Simulation summary

## GaSeCl (#58)
r2SCAN+rVV10 results
theoretical density: 4.07 g/cm3
energy above the convex hull of competing phases: -44 meV/atom
cohesion energy: 3.39 eV/atom
experimental value: GaSeCl (phase not stated): density = 3.54 g/cm³

## K3Cu2PuCl9 (#12)
r2SCAN+U+rVV10 results
total DOS at the Fermi energy calculated with SOC: 0.37 per eV per atom

## stibnite Sb2S3 (#62), Sn incorporated on the Sb sublattice (Sn_Sb), 4c site (0.35, 0.25, 0.96)
r2SCAN+rVV10 with HSE06 band edges results
remark: further charges may be stable
zero-phonon line energy E_ZPL for capture of an electron by the defect with charge 0: 1.27 eV
structural relaxation energy after a defect of charge 0 captures an electron: 0.48 eV
average phonon energy ⟨ħω⟩ for electron trapping at a defect of charge 0: 24 meV
S (Huang–Rhys, lower bound) for e⁻ capture at q = 0: 19.8
classical barrier for nonradiative electron capture in the 0 charge state: 0.33 eV
PL peak position for radiative electron capture by the 0 charge state: 0.79 eV

## LaPdAlGe2 (#119)
r2SCAN results
magnitude of CQ(Pd): 26.3 MHz
highest Pd NQR frequency: 7.90 MHz
Vzz(Al): -0.91 ×10²¹ V/m²
asymmetry parameter of the electric field gradient at Al: 0.00
magnitude of CQ(Al): 3.24 MHz
highest Al NQR frequency: 0.972 MHz

## L12 Fe3Ge, under uniaxial strain of -1% in the [001] direction
PBEsol+SOC results
net magnetization: 1.56 μ_B/atom
experimental value: unstrained Fe3Ge (cubic, Pm-3m): saturation moment per atom = 1.65 μB

## Sr2ZnO2Br2 (C2/m), +0.5% biaxial strain in the (100) plane
r2SCAN results
unit-cell parameter a: 11.47 angstrom
lattice constant b: 4.036 angstrom
lattice constant c: 7.903 angstrom
theoretical density: 4.639 g/cm3
mean nearest-neighbour distance: 2.369 angstrom
shortest O–neighbor distance in the first coordination shell: 1.790 angstrom

## C30H14CuF8O4 (#2)
r2SCAN+rVV10 results
energy above the convex hull: 321 meV/atom
cohesion energy: 5.40 eV/atom
theoretical density: 1.85 g/cm3

## Sc2VAuN (#123)
r2SCAN results
per-atom electron population of the occupied Sc(3d) states: 1.8
occupied Sc 3d band center relative to the Fermi level: -2.58 eV
per-atom electron population of the occupied V(3d) states: 3.7
occupied V 3d band center relative to the Fermi level: -2.11 eV
per-atom electron population of the occupied Au(5d) states: 9.5
occupied Au 5d band center relative to the Fermi level: -5.10 eV

## K3Ho2YO6 (C2/m)
r2SCAN results
per-atom electron population of the occupied K(3p) states: 6.0
DOS-weighted average of E − E_VBM over occupied K 3p states: -12.20 eV
per-atom electron population of the occupied Ho(5d) states: 1.3
DOS-weighted average of E − E_VBM over occupied Ho 5d states: -1.63 eV
per-atom electron population of the occupied Y(4d) states: 1.2
DOS-weighted average of E − E_VBM over occupied Y 4d states: -1.59 eV

## MnSeO4 (#63), 600 K
r2SCAN+U results
ω at 50% κph accumulation: 65 cm^-1
ω at 90% κph accumulation: 190 cm^-1

## Ti4C2P (Cmcm)
r2SCAN results
ε1 at 633 nm: 4.9
imaginary dielectric function ε2(633 nm): 15

## NaAg(BF4)2 (#148)
r2SCAN results
Vzz(Na): -0.98 ×10²¹ V/m²
asymmetry parameter of the electric field gradient at Na: 0.00
magnitude of CQ(Na): 2.48 MHz
highest Na NQR frequency: 1.24 MHz
Vzz(Ag): 1.04 ×10²¹ V/m²
asymmetry parameter of the electric field gradient at Ag: 0.00

## CaO(100)/NaH(100)
r2SCAN+rVV10 with HSE06 band edges results
VBM of CaO relative to NaH: -0.422 eV
CBM of CaO relative to NaH: -0.00604 eV

## Mn2Ni9Sb (#123)
r2SCAN results
rigidity modulus: 90.9 GPa
Young's modulus (Y): 234 GPa
Poisson ratio: 0.29
theoretical density: 9.01 g/cm3
incompressibility K: 184 GPa
universal anisotropy factor AU: 0.66

## Cs2In3 (I4/mmm)
HSE06 + SOC results
intrinsic S at room temperature: -250 μV/K
intrinsic S at 600 K: -154 μV/K
intrinsic S at 900 K: -121 μV/K

## Y4IrSe3 (#65)
r2SCAN results
d(log moment)/d(log volume): 3.68
incompressibility K: 70.7 GPa